Simulation summary

[DFT (r2SCAN)] Nd₃Ni₂Sn₇ in Cmmm (remark: 4f levels left out): E above hull = 21 meV per atom, DOS(EF) = 0.29 per eV per atom, unrenormalised electronic heat capacity coefficient = 8.3 mJ/(mol K²), mass density = 7.96 g cm⁻³, formation energy with SOC = -0.603 eV/atom
[DFT (r2SCAN)] Ag₂Au₆Ga in Immm: E above hull = 93 meV per atom, E_coh = 3.24 eV/atom, DOS(EF) = 0.24 per eV per atom, unrenormalised electronic heat capacity coefficient = 5.22 mJ/(mol K²), mass density = 13.77 g cm⁻³, formation energy with SOC = -0.008 eV/atom
[DFT (r2SCAN)] CrAu₄Zn₃ in R3̄m: E above hull = 27 meV per atom, E_coh = 2.88 eV/atom, DOS(EF) = 0.28 per eV per atom, unrenormalised electronic heat capacity coefficient = 5.20 mJ/(mol K²), mass density = 13.53 g cm⁻³, formation energy with SOC = -0.193 eV/atom
[DFT (r2SCAN)] LaTaVGe₂ in I4̄m2: E above hull = 90 meV per atom, E_coh = 5.43 eV/atom, DOS(EF) = 0.47 per eV per atom, unrenormalised electronic heat capacity coefficient = 5.50 mJ/(mol K²), mass density = 8.57 g cm⁻³, formation energy with SOC = -0.572 eV/atom
[r2SCAN+rVV10] Sr₂PdAg₃Sb₄ in P4̄m2: E above hull = 96 meV per atom, E_coh = 3.43 eV/atom, DOS(EF) = 0.33 per eV per atom, unrenormalised electronic heat capacity coefficient = 7.9 mJ/(mol K²), mass density = 7.24 g cm⁻³, formation energy with SOC = -0.530 eV/atom
[DFT (r2SCAN)] HfTa₄Mo₅ in P4/mmm: E above hull = 41 meV per atom, E_coh = 6.78 eV/atom, DOS(EF) = 0.88 per eV per atom, unrenormalised electronic heat capacity coefficient = 20.7 mJ/(mol K²), mass density = 13.56 g cm⁻³, formation energy with SOC = -0.151 eV/atom
[r2SCAN+rVV10] Ba₂C₂At in C2/c: E above hull = 0.0 meV per atom, DOS(EF) = 0.54 per eV per atom, unrenormalised electronic heat capacity coefficient = 6.30 mJ/(mol K²), mass density = 5.48 g cm⁻³, formation energy with SOC = -0.656 eV/atom
[DFT (r2SCAN)] Zr₂MnNi₂ in Immm: E above hull = 32 meV per atom, E_coh = 5.13 eV/atom, DOS(EF) = 0.87 per eV per atom, unrenormalised electronic heat capacity coefficient = 10.20 mJ/(mol K²), mass density = 7.30 g cm⁻³
[r2SCAN+rVV10] Ba₂Pd₃ZnSb₄ in P4̄m2: E above hull = 32 meV per atom, E_coh = 3.89 eV/atom, DOS(EF) = 0.35 per eV per atom, unrenormalised electronic heat capacity coefficient = 8.2 mJ/(mol K²), mass density = 7.80 g cm⁻³, formation energy with SOC = -0.817 eV/atom
[DFT (r2SCAN)] VNi₄Rh₂ in P1: E above hull = 82 meV per atom, E_coh = 5.00 eV/atom, DOS(EF) = 1.05 per eV per atom, unrenormalised electronic heat capacity coefficient = 17.36 mJ/(mol K²), mass density = 9.87 g cm⁻³
[DFT (r2SCAN)] Mg₅Pt₆Au in Immm: E above hull = 10 meV per atom, E_coh = 4.63 eV/atom, DOS(EF) = 0.26 per eV per atom, unrenormalised electronic heat capacity coefficient = 7.4 mJ/(mol K²), mass density = 13.21 g cm⁻³, formation energy with SOC = -0.756 eV/atom
[r2SCAN+rVV10] SbAs₂ in C2/m: E above hull = 91 meV per atom, E_coh = 2.89 eV/atom, DOS(EF) = 0.13 per eV per atom, unrenormalised electronic heat capacity coefficient = 0.93 mJ/(mol K²), mass density = 5.51 g cm⁻³, formation energy with SOC = 0.083 eV/atom
[DFT (r2SCAN)] NbFeGe in P6̄2m: E above hull = 19 meV per atom, E_coh = 5.34 eV/atom, DOS(EF) = 0.52 per eV per atom, unrenormalised electronic heat capacity coefficient = 3.66 mJ/(mol K²), mass density = 8.36 g cm⁻³
[DFT (r2SCAN)] Hf₄PdCu in P4/mmm: E above hull = 6 meV per atom, E_coh = 5.90 eV/atom, DOS(EF) = 0.59 per eV per atom, unrenormalised electronic heat capacity coefficient = 8.28 mJ/(mol K²), mass density = 12.93 g cm⁻³, formation energy with SOC = -0.330 eV/atom
[DFT (r2SCAN)] Co₄Ni₃ in P6₃/m: E above hull = 30 meV per atom, E_coh = 4.69 eV/atom, DOS(EF) = 0.73 per eV per atom, unrenormalised electronic heat capacity coefficient = 12.11 mJ/(mol K²), mass density = 9.22 g cm⁻³
[DFT (r2SCAN)] W₂RhB₂ in Immm: E above hull = 10 meV per atom, E_coh = 7.11 eV/atom, DOS(EF) = 0.33 per eV per atom, unrenormalised electronic heat capacity coefficient = 3.90 mJ/(mol K²), mass density = 14.69 g cm⁻³, formation energy with SOC = -0.337 eV/atom
[DFT (r2SCAN)] CaPd₂O₄ in I4₁/a: E above hull = 90 meV per atom, E_coh = 4.41 eV/atom, DOS(EF) = 0.52 per eV per atom, unrenormalised electronic heat capacity coefficient = 8.61 mJ/(mol K²), mass density = 6.19 g cm⁻³
[DFT (r2SCAN)] LaZr₂Zn₉ in R3̄m: E above hull = 4 meV per atom, E_coh = 2.74 eV/atom, DOS(EF) = 0.42 per eV per atom, unrenormalised electronic heat capacity coefficient = 12.0 mJ/(mol K²), mass density = 7.36 g cm⁻³
[DFT (r2SCAN)] NaCeIrH6 in F-43m: E above hull = 2 meV per atom, E_coh = 3.47 eV/atom, DOS(EF) = 0.37 per eV per atom, unrenormalised electronic heat capacity coefficient = 7.83 mJ/(mol K²), mass density = 6.10 g cm⁻³, formation energy with SOC = -0.552 eV/atom
[DFT (r2SCAN)] Ba₃Pu₂MoO₉ in P2/m: E above hull = 44 meV per atom, E_coh = 5.98 eV/atom, DOS(EF) = 0.20 per eV per atom, unrenormalised electronic heat capacity coefficient = 7.0 mJ/(mol K²), mass density = 7.97 g cm⁻³, formation energy with SOC = -3.084 eV/atom
[DFT (r2SCAN)] Ca₄In₃ in R3̄m: E above hull = 59 meV per atom, E_coh = 2.69 eV/atom, DOS(EF) = 0.45 per eV per atom, unrenormalised electronic heat capacity coefficient = 7.42 mJ/(mol K²), mass density = 3.76 g cm⁻³
[DFT (r2SCAN)] NbV₃Pd₁₂ in P4/mmm: E above hull = 8 meV per atom, E_coh = 4.67 eV/atom, DOS(EF) = 0.44 per eV per atom, unrenormalised electronic heat capacity coefficient = 16.5 mJ/(mol K²), mass density = 10.64 g cm⁻³
[DFT (r2SCAN)] TaNb4Zn in P4/mmm: E above hull = 36 meV per atom, E_coh = 5.89 eV/atom, DOS(EF) = 0.94 per eV per atom, unrenormalised electronic heat capacity coefficient = 13.26 mJ/(mol K²), mass density = 9.87 g cm⁻³, formation energy with SOC = -0.031 eV/atom
[DFT (r2SCAN)] Ti2SbP in R3m: E above hull = 70 meV per atom, E_coh = 4.77 eV/atom, DOS(EF) = 0.19 per eV per atom, unrenormalised electronic heat capacity coefficient = 1.76 mJ/(mol K²), mass density = 5.71 g cm⁻³, formation energy with SOC = -0.946 eV/atom